Simulation summary

compound	symmetry	method	result
MnCr₃(PO₄)₆	P1, #1	r2SCAN+U	bulk modulus 66 GPa
PdPt4Sb2	P4/mmm	r²SCAN	electrons per atom (filled shells, Pd 4d) 9.4; band centre from the Fermi level (filled shells, Pd 4d) -3.17 eV; electrons per atom (filled shells, Pt 5d) 9.1; band centre from the Fermi level (filled shells, Pt 5d) -3.48 eV; electrons per atom (filled shells, Sb 5s) 1.6; band centre from the Fermi level (filled shells, Sb 5s) -10.41 eV